Formula	Symmetry	Functional	Result
Ni5ZnSb	#123	DFT (r2SCAN)	electrons per atom (filled shells, Ni 3d) 8.9; band centre from the Fermi level (filled shells, Ni 3d) -1.81 eV; electrons per atom (filled shells, Zn 3d) 10; band centre from the Fermi level (filled shells, Zn 3d) -7.19 eV; electrons per atom (filled shells, Sb 5s) 1.6; band centre from the Fermi level (filled shells, Sb 5s) -10.29 eV
La3MgAg4	#123	DFT (r2SCAN)	width of hyperbolic range 0.00 eV; mean interband ε2 from 800 to 2500 nm 39